Computed values

AuAgBa₂O₄ [C2/m, no. 12]
functional: LDA
unit cell volume: 270.4 Å³
number of atoms in the cell: 16

Cs2SnGeCl6 [P4/mmm]
functional: MACE-MPA-0 (machine-learned potential)
unit cell volume: 332.5 Å³
number of atoms in the cell: 10